We ran r²SCAN on Ni5AlSb (P4/mmm) and found that its G is 68.1 GPa, its elastic modulus is 180 GPa, its lateral contraction ratio ν is 0.32, its crystal density is 8.15 g/cm³, its hydrostatic bulk modulus is 167 GPa and its elastic anisotropy index Aᵁ is 1.5. When Y2Ni12P7 (P-6) is calculated with r2SCAN+rVV10, the G is 82 GPa and the elastic modulus is 215 GPa. When AgTe5 (Cmcm) is calculated with r2SCAN+rVV10, the G is 13 GPa and the elastic modulus is 36 GPa. When Zn2InSbN4 (I-4) is calculated with r²SCAN, the G is 66 GPa and the elastic modulus is 171 GPa.